DFT results

Task: estimate the rev-vdW-DF2 result for 2H-tungsten ditelluride.
Answer: unit cell volume 153.9 Å³ and number of formula units Z 2

Q: What does r2SCAN+rVV10 give for Mg5SiP2 [P-1, #2]?
A: The volume of the conventional unit cell (64 atoms) is 1375 Å³.

Q: What does r²SCAN give for K4Sc14S21 [Cm]?
A: The unit cell volume is 1786 Å³ and the number of formula units Z is 2.

Task: estimate the HSEsol result for Zn29GeTe24S6 [C2, #5].
Answer: cell volume (Z = 2) 3149 Å³

Q: What does RPBE give for Sn4As3 [R-3m, #166]?
A: The unit cell volume (hexagonal axes, 21 atoms) is 567.4 Å³.

Q: What does r²SCAN give for La15FeGe9 [P63mc]?
A: The unit-cell volume is 1492 Å³ and the number of atoms in the cell is 50.

Q: What does r²SCAN give for BiCuOS [P4/nmm]?
A: The unit cell volume is 128.4 Å³ and the number of formula units Z is 2.

Q: What does WC give for YBa3 [Fm-3m, #225]?
A: The cell volume V is 721.5 Å³ and the number of atoms in the cell is 16.

Q: What does RPBE give for AgZr2 [I4/mmm, #139]?
A: The unit cell volume is 132.4 Å³, the number of formula units Z is 2 and the volume per atom is 22.06 Å³.

Task: estimate the r²SCAN result for Sn3In4O12 [P-1, #2].
Answer: conventional cell volume 462.8 Å³, number of formula units Z 2 and volume per atom 12.18 Å³

Q: What does r²SCAN give for TiIrGe [Pnma]?
A: The unit cell volume (12 atoms) is 182.8 Å³.

Task: estimate the revTPSS result for MAX-phase V2CGe.
Answer: unit cell volume (Z = 2) 92.25 Å³

Q: What does PBE give for cubic boron phosphide?
A: The conventional cell volume (8 atoms) is 94.16 Å³.

Task: estimate the r²SCAN result for YCa2N2 [C2/m, #12].
Answer: unit cell volume (10 atoms) 199.8 Å³ and volume per atom 19.98 Å³

Task: estimate the MS-B86bl result for strontium indate [C2, #5].
Answer: unit cell volume (28 atoms) 446.9 Å³

Task: estimate the PBEsol result for SnRbCsI6 [F-43m, #216].
Answer: unit cell volume 1525 Å³, number of atoms in the cell 36 and volume per atom 42.37 Å³

Q: What does PET-OMat-S (machine-learned potential) give for CuSiC [F-43m, #216]?
A: The unit cell volume (Z = 4) is 145.6 Å³.

Q: What does r2SCAN+U give for europium(II) molybdate [I41/a, #88]?
A: The volume of the unit cell (Z = 4) is 329.8 Å³.

Task: estimate the r²SCAN result for ZnCuPd3 [Cmcm, #63].
Answer: volume of the unit cell 276.8 Å³ and number of formula units Z 4

Task: estimate the r²SCAN result for Pd4Sm4Si3 [C2/c, #15].
Answer: unit cell volume 882.6 Å³ and number of formula units Z 4

Q: What does r²SCAN give for Y5C [P-6m2, #187]?
A: The volume of the unit cell is 169.4 Å³ and the number of formula units Z is 1.

Q: What does r²SCAN give for iridium diselenide [Pa-3, #205]?
A: The unit cell volume is 221.8 Å³ and the number of atoms in the cell is 12.

Task: estimate the r²SCAN result for Ga4O5 [Pnma, #62].
Answer: cell volume V (36 atoms) 433.1 Å³

Q: What does r²SCAN give for SrPdSi [P-6m2]?
A: The volume of the conventional unit cell is 70.71 Å³, the number of formula units Z is 1 and the volume per atom is 23.57 Å³.